| formula | space group | theory | remark | result |
|---|---|---|---|---|
| In<sub>2</sub>SbBi | I-42d | PET-MAD-S 1.6 (machine-learned potential) | - | volume of the conventional unit cell (Z = 4) 585.2 Å³ |
| PbSi5C6 | Cm | GFN1-xTB (tight binding) | - | volume of the conventional unit cell (24 atoms) 289.5 Å³ |
| KAlSeTe | I2<sub>1</sub>2<sub>1</sub>2<sub>1</sub> | HSE06 | - | volume of the conventional unit cell (16 atoms) 528.2 Å³ |
| wurtzite cadmium telluride | - | PBE | - | volume of the conventional unit cell 145.1 Å³; number of atoms in the cell 4; volume per atom 36.28 Å³ |
| Mg<sub>3</sub>Sb<sub>2</sub> (magnesium antimonide) | P-3m1 | PBEsol | - | volume of the conventional unit cell 129.1 Å³; number of atoms in the cell 5; volume per atom 25.82 Å³ |
| Sc5FeSb3 | P63/mcm | PBE | - | volume of the conventional unit cell (Z = 2) 381.7 Å³ |
| lutetium nickel arsenide (LuNiAs) | P6<sub>3</sub>/mmc | SevenNet-0 (machine-learned potential) | - | volume of the conventional unit cell 105.3 Å³; number of formula units Z 2; volume per atom 17.54 Å³ |
| yttrium aluminum gallium nitride (Y<sub>4</sub>AlGaN<sub>6</sub>) | C2/m | PBEsol | - | volume of the conventional unit cell (24 atoms) 305.1 Å³ |
| CsSiH<sub>3</sub> | P2<sub>1</sub>/m | r²SCAN+rVV10 | - | volume of the conventional unit cell (Z = 2) 203.7 Å³; volume per atom 20.37 Å³ |
| zirconium molybdenum nitride (Zr<sub>2</sub>MoN<sub>2</sub>) | P4/nmm | PBEsol | - | volume of the conventional unit cell (Z = 2) 126.3 Å³; volume per atom 12.63 Å³ |
| NiRu2Be3 | P63/mmc | r2SCAN | - | volume of the conventional unit cell (Z = 2) 118.8 Å³; volume per atom 9.900 Å³ |
| Fe-In-Pb compound Fe<sub>3</sub>InPb<sub>2</sub> | Cmmm | PBEsol | - | volume of the conventional unit cell (Z = 2) 221.9 Å³ |
| strontium lanthanum palladium arsenide (SrLaPd<sub>4</sub>As<sub>4</sub>) | C2/m | PBEsol | - | volume of the conventional unit cell (Z = 2) 384.2 Å³ |
| Mg-La-Y-Ag compound Mg<sub>3</sub>LaY<sub>2</sub>Ag<sub>3</sub> | Amm2 | BEEF-vdW | - | volume of the conventional unit cell 450.3 Å³; number of atoms in the cell 18 |
| aluminum tantalum niobium oxide (Al<sub>2</sub>TaNbO<sub>8</sub>) | Pnc2 | PBEsol | - | volume of the conventional unit cell (24 atoms) 240.7 Å³ |
| strontium manganese tin antimonide (SrMnSnSb) | Cmcm | r2SCAN | - | volume of the conventional unit cell 459.0 Å³; number of formula units Z 4 |
| tin tantalum selenide (SnTaSe<sub>2</sub>) | P6<sub>3</sub>/mmc | rev-vdW-DF2 | - | volume of the conventional unit cell 188.7 Å³; number of atoms in the cell 8 |
| Tb-Co-In compound TbCoIn<sub>2</sub> | Pmma | r2SCAN | - | volume of the conventional unit cell (16 atoms) 343.4 Å³ |
| rock-salt yttrium bismuthide | - | PBEsol | - | volume of the conventional unit cell 242.5 Å³; number of formula units Z 4 |
| lutetium silver vanadium telluride (LuAgV<sub>2</sub>Te<sub>4</sub>) | P2<sub>1</sub>/m | r2SCAN | - | volume of the conventional unit cell (16 atoms) 419.2 Å³; volume per atom 26.20 Å³ |
| palladium germanide (Pd<sub>5</sub>Ge) | C2/m | HSE06 | - | volume of the conventional unit cell (12 atoms) 178.9 Å³ |
| NaCl-type gallium arsenide | - | PET-OMat-S (machine-learned potential) | - | volume of the conventional unit cell 156.3 Å³; number of formula units Z 4 |
| Zr-Co-Ag compound Zr<sub>4</sub>CoAg<sub>3</sub> | P4/mmm | EAM (force field) | - | volume of the conventional unit cell 154.0 Å³; number of atoms in the cell 8 |
| lithium iron tin oxide (Li<sub>2</sub>Fe<sub>3</sub>SnO<sub>8</sub>) | Cc | r²SCAN+U | - | volume of the conventional unit cell (Z = 4) 586.3 Å³; volume per atom 10.47 Å³ |
| Lu-Pt-Sn compound LuPtSn | F-43m | r²SCAN+rVV10 | - | volume of the conventional unit cell (12 atoms) 274.2 Å³ |
| RbAl(SO<sub>4</sub>)<sub>2</sub> (rubidium aluminum sulfate) | P-3 | r²SCAN+rVV10 | - | volume of the conventional unit cell (12 atoms) 157.4 Å³ |
| Ba3Mg4Zn2Sb6 | P31m | r2SCAN | - | volume of the conventional unit cell 470.8 Å³; number of formula units Z 1 |
| NaReO<sub>4</sub> (sodium perrhenate) | P-1 | r²SCANh | - | volume of the conventional unit cell (36 atoms) 633.2 Å³ |
| CuS | P42/mmc | PBEsol | - | volume of the conventional unit cell 69.72 Å³; number of formula units Z 2 |
| Co2NiAl | Fm-3m | SCAN | doubtful | volume of the conventional unit cell (16 atoms) 174.9 Å³ |
| eta-TiNi<sub>3</sub> | - | vdW-DF3-opt2 | - | volume of the conventional unit cell 183.7 Å³; number of formula units Z 4 |
| titanium telluride (Ti<sub>3</sub>Te) | Pm-3n | SCAN+rVV10 | - | volume of the conventional unit cell 137.6 Å³; number of formula units Z 2 |